DFT results

| Crystal | Symmetry | Functional | Electron band mass [m_0] |
|---|---|---|---|
| AsPO₄ | Cmcm | DFT-HSE06 | 1.30 |
| CaMg₃Br₈ | R3̄m | r²SCAN+rVV10 | 0.33 |
| CaYAl₃O₇ | Cmm2 | DFT-r2SCAN | 0.51 |
| Na₂Al₂Te₃S | C2 | r²SCAN+rVV10 | 0.30 |